With PET-MAD-S 1.6 (machine-learned potential), we obtain for ZnPbP2 (space group P-4m2) a min. optical phonon freq. at Γ (imag. as negative) of 64.18 cm^-1.
With r2SCAN, we obtain for KRbAg2O4 (space group Amm2, orthorhombic) (under 7.5 GPa) a min. optical phonon freq. at Γ (imag. as negative) of -61.05 cm^-1, a mean electronic dielectric constant ε_∞ of 4.679 and a directionally averaged long-wavelength refractive index of 2.163.